With r²SCAN, we obtain for ZrTiSb (P4/nmm) a partial DOS of Zr 4d states at EF per eV and Zr atom of 0.68, a partial DOS of Ti 3d states at EF per eV and Ti atom of 0.85, a partial DOS of Sb 5s states at EF per eV and Sb atom of 0.005 and a partial DOS of Sb 5p states at EF per eV and Sb atom of 0.042.